Computed values

Calculations on Ru₃Si [P4/mmm] with r²SCAN yield a net spin moment of 0.00 μB per atom.
Calculations on Ag₂Au₃Zn₈ [C2/m] with r²SCAN yield a ⟨V_Bader⟩(Ag) of 17.8 Å^3, a ⟨V_Bader⟩(Au) of 21.4 Å^3 and a ⟨V_Bader⟩(Zn) of 13.5 Å^3.